Au4 Mg1 Zn3 [P4/mmm] by r2SCAN -> L* value 88, colour parameter a* 2, CIELAB b* -6, CIELAB chroma 6
CdSO4·H2O [P21/c], substitutional lithium impurity at the cadmium site (LiCd) by r2SCAN with HSE06 band edges (remark: further charges may be stable) -> zero-phonon line (ZPL) for electron capture at q = 0 3.87 eV, relaxation energy E_rel (electron capture, initial charge 0) 1.38 eV, average phonon energy ⟨ħω⟩ for electron trapping at a defect of charge 0 113 meV, classical ΔE_b for nonradiative electron capture at charge 0 1.12 eV, E_em (radiative e⁻ capture, initial charge 0) 2.49 eV, PL band width W(300 K) for electron capture by the 0 state 0.94 eV
Hf1 Sc3 [Pmm2] by r2SCAN -> 11 component of the elastic stiffness tensor in Voigt notation 128 GPa, 12 component of the elastic stiffness tensor in Voigt notation 34.4 GPa, 13 component of the elastic stiffness tensor in Voigt notation 45.9 GPa, 22 component of the elastic stiffness tensor in Voigt notation 121 GPa, 23 component of the elastic stiffness tensor in Voigt notation 36.6 GPa, 33 component of the elastic stiffness tensor in Voigt notation 123 GPa
Mg3 S5 Se1 Zn3 [P1] by PBEsol -> formation energy from the elements -1.1 eV per atom